DFT results

PET-OMat-S (machine-learned potential) predicts that ScInGaN3 (No. 44) has a volume of the conventional unit cell of 138.3 Å³ and a number of formula units Z of 2.
r2SCAN meta-GGA gives B2 VMn a unit cell volume (2 atoms) of 23.27 Å³.
r2SCAN meta-GGA predicts that Mg4ZnS2SeTe2 (No. 8) has a volume of the conventional unit cell (20 atoms) of 530.8 Å³ and a volume per atom of 26.54 Å³.
SevenNet-0 (machine-learned potential) predicts that CsKH2O2 (No. 1) has a volume of the unit cell of 104.6 Å³ and a number of formula units Z of 1.
PET-OMat-S (machine-learned potential) predicts that indium(II) sulfide (InS) (No. 194) has a cell volume (Z = 2) of 93.94 Å³.
r2SCAN meta-GGA predicts that Sr3InGa3 (No. 12) has a unit cell volume of 816.2 Å³ and a number of formula units Z of 4.
DFT (PBEsol) gives Ru2CuAg (No. 47) a cell volume V (4 atoms) of 55.41 Å³.
DFT (PBEsol) predicts that BaNb4O6 (No. 123) has a unit cell volume of 141.4 Å³ and a number of formula units Z of 1.
r2SCAN+SOC gives LaLu5IrTe2 (Amm2) a volume of the conventional unit cell of 469.3 Å³ and a number of atoms in the cell of 18.
BEEF-vdW predicts that Ti2BiSb3 (Fmm2) has a cell volume (24 atoms) of 546.1 Å³.
MACE-MPA-0 (machine-learned potential) predicts that TiTa8AlC6 (No. 187) has a cell volume (16 atoms) of 205.7 Å³.
DFT (PBEsol) gives MgPtCu4 (F-43m) a unit cell volume of 310.4 Å³, a number of atoms in the cell of 24 and a volume per atom of 12.93 Å³.